Formula, Space group, Functional, Result
CuAu-ordered InGaSb2, -, r2SCAN+rVV10, mean net atomic charge of In from Bader analysis 0.50 e; mean net atomic charge of Ga from Bader analysis 0.40 e; mean net atomic charge of Sb from Bader analysis -0.45 e
Ca2Al3Si3O13, #11, DFT (r2SCAN), mean net atomic charge of Ca from Bader analysis 1.65 e; mean net atomic charge of Al from Bader analysis 2.60 e; mean net atomic charge of Si from Bader analysis 3.32 e; mean net atomic charge of O from Bader analysis -1.62 e
Y4SbAs2Se, #10, r2SCAN+rVV10, mean net atomic charge of Y from Bader analysis 1.78 e; mean net atomic charge of Sb from Bader analysis -1.77 e; mean net atomic charge of As from Bader analysis -1.92 e; mean net atomic charge of Se from Bader analysis -1.51 e
Cs2ThBrCl5, #107, r2SCAN+rVV10, mean net atomic charge of Cs from Bader analysis 0.88 e; mean net atomic charge of Th from Bader analysis 2.55 e; mean net atomic charge of Br from Bader analysis -0.69 e; mean net atomic charge of Cl from Bader analysis -0.73 e
ScIrZn2, #139, DFT (r2SCAN), mean net atomic charge of Sc from Bader analysis 1.59 e; mean net atomic charge of Ir from Bader analysis -1.52 e; mean net atomic charge of Zn from Bader analysis -0.04 e
C2H10Co2F4N2O6P2, C2/c, r2SCAN+rVV10, mean net atomic charge of N from Bader analysis -1.18 e; mean net atomic charge of H from Bader analysis 0.34 e; mean net atomic charge of Co from Bader analysis 1.48 e; mean net atomic charge of C from Bader analysis 0.32 e; mean net atomic charge of P from Bader analysis 3.88 e; mean net atomic charge of O from Bader analysis -1.53 e
Zr2PdZn3, #69, DFT (r2SCAN), mean net atomic charge of Zr from Bader analysis 1.26 e; mean net atomic charge of Pd from Bader analysis -1.17 e; mean net atomic charge of Zn from Bader analysis -0.45 e
Ti4Mo2Si3C3, C2/c, DFT (r2SCAN), mean net atomic charge of Ti from Bader analysis 1.53 e; mean net atomic charge of Mo from Bader analysis 0.83 e; mean net atomic charge of Si from Bader analysis -0.82 e; mean net atomic charge of C from Bader analysis -1.77 e
CeYH2Cl4, P-6m2, r2SCAN+rVV10, mean net atomic charge of Ce from Bader analysis 1.94 e; mean net atomic charge of Y from Bader analysis 2.10 e; mean net atomic charge of H from Bader analysis -0.60 e; mean net atomic charge of Cl from Bader analysis -0.71 e
BaTeSe, C2, r2SCAN+rVV10, mean net atomic charge of Ba from Bader analysis 1.43 e; mean net atomic charge of Te from Bader analysis -0.56 e; mean net atomic charge of Se from Bader analysis -0.87 e
Ga6Al, P4/mmm, DFT (r2SCAN), mean net atomic charge of Ga from Bader analysis -0.12 e; mean net atomic charge of Al from Bader analysis 0.69 e
Fe2PdAl3, #123, DFT (r2SCAN), mean net atomic charge of Fe from Bader analysis -1.69 e; mean net atomic charge of Pd from Bader analysis -1.66 e; mean net atomic charge of Al from Bader analysis 1.68 e
CsAuSiH6, #1, DFT (r2SCAN), mean net atomic charge of Cs from Bader analysis 0.85 e; mean net atomic charge of Au from Bader analysis -0.20 e; mean net atomic charge of Si from Bader analysis 2.76 e; mean net atomic charge of H from Bader analysis -0.57 e
Y2AuAl6Ge4, R-3m, DFT (r2SCAN), mean net atomic charge of Y from Bader analysis 1.67 e; mean net atomic charge of Au from Bader analysis -4.14 e; mean net atomic charge of Al from Bader analysis 1.81 e; mean net atomic charge of Ge from Bader analysis -2.52 e
BiNbNiSe3, P21/m, DFT (r2SCAN), mean net atomic charge of Bi from Bader analysis 0.40 e; mean net atomic charge of Ni from Bader analysis 0.18 e; mean net atomic charge of Nb from Bader analysis 1.61 e; mean net atomic charge of Se from Bader analysis -0.73 e
LaPtGe, #44, DFT (r2SCAN), mean net atomic charge of La from Bader analysis 1.57 e; mean net atomic charge of Pt from Bader analysis -1.25 e; mean net atomic charge of Ge from Bader analysis -0.32 e